DFT results

r2SCAN+rVV10 run on Ba2YScS5 (Cmc21) finished: highest phonon frequency ω_max = 409 cm⁻¹, frequency of the uppermost LO branch as q → 0 = 409 cm⁻¹, phonon band centre = 182 cm⁻¹, first-moment Debye temperature = 349 K, largest phonon band gap = 0 cm⁻¹, phonon zero-point energy EZP = 33.8 meV per atom
r²SCAN run on Co4As3S5 (R3) finished: volume dependence of the magnetic moment, ∂ln m/∂ln V = 2.55, bulk modulus (K) = 132 GPa